Simulation summary

Crystal & Space group & Case & Method & Remark & Result \\
\hline
SrSnSb$_{2}$ & I$\bar{4}$2d, tetragonal & - & r2SCAN+rVV10 & - & computed direct gap E$_{g}$^dir 0.44 eV \\
Ti$_{2}$GaSi$_{3}$ & Amm2, orthorhombic & - & r2SCAN meta-GGA & - & 300 K resistivity of 8-nm-wide square nanowires from r2SCAN, corrected for spin-orbit interaction where applicable 27.7 μΩ·cm; Drude relaxation time at room temperature (r2SCAN, with any spin-orbit correction) 20.6 fs; electrical resistivity due to phonon scattering at 77 K in the Ziman approximation, using r2SCAN with any correction for spin-orbit interaction 1.39 μΩ·cm; plasma frequency (r2SCAN, with any SOC correction) 3.58 eV; temperature coefficient of the phonon-limited resistivity at room temperature 0.417 % per K; resistivity anisotropy ρ$_{max}$/ρ$_{min}$ (r2SCAN, with any spin-orbit correction) 2.95 \\
Sc$_{8}$CN$_{3}$ & R$\bar{3}$m, rhombohedral & S interstitial defect (S$_{i}$) & r2SCAN meta-GGA & - & binding energy of a single interstitial S atom 4.17 eV; relaxation volume of one S interstitial 13.3 Å3; change in total magnetic moment of the cell on adding one S atom 0.00 Bohr magnetons \\
Ca$_{2}$Tl$_{2}$N & P$\bar{3}$m1, trigonal & - & r2SCAN meta-GGA & - & plasma frequency ω$_{p}$ 3.40 eV; root-mean-square Fermi velocity 5.46 ×10⁵ m/s; ρ$_{0}$ × λ 27.9 ×10⁻¹⁶ Ω m²; smallest principal plasma frequency 0.33 eV; Drude plasma energy (maximum over directions) 4.16 eV; ρλ product along the best axis 18.7 ×10⁻¹⁶ Ω m² \\
Zn$_{2}$Ge$_{2}$As$_{3}$P & C2, monoclinic & - & r2SCAN meta-GGA & - & frequency of the most intense Raman mode 211 cm^-1; percent of the area under the Raman spectrum due to the strongest band 26; Raman scattering efficiency S of the strongest mode 5600 ×10⁻⁹ per cm per sr; Raman efficiency (total) 22000 ×10⁻⁹ per cm per sr; average electronic contribution to the dielectric constant 12.58 \\
Ba2Pd7ZnP3 & I-4m2 & - & r2SCAN meta-GGA & - & C11 148 GPa; C12 51.0 GPa; C13 94.2 GPa; C33 133 GPa; C44 48.3 GPa; C66 22.9 GPa \\
Co$_{2}$Al$_{9}$(101) [P2$_{1}$/c] on a LiO(0001) [P6$_{3}$/mmc] substrate & - & - & r2SCAN+rVV10 with HSE06 band edges & this method failed a lab check: a barrier's change between two metals on one substrate & φ$_{Bn}$ 1.42 eV; φ$_{Bp}$ 2.94 eV \\
MoSeS & P$\bar{3}$m1, trigonal & - & r2SCAN+SOC & The undoped crystal's own electrons and holes change the coefficient by 10 μV/K or more up to 10¹⁹ per cm³ at 900 K, and the second set's often at heavier doping and lower temperature too. Those values hang on the gap, and on giving electrons and holes the same relaxation time. r2SCAN usually makes a gap too narrow. HSE06 gives these bands a gap of 1.26 eV & undoped Seebeck coefficient at 600 K in the density-of-states scattering model 378 μV/K; undoped Seebeck coefficient at 900 K in the density-of-states scattering model 345 μV/K \\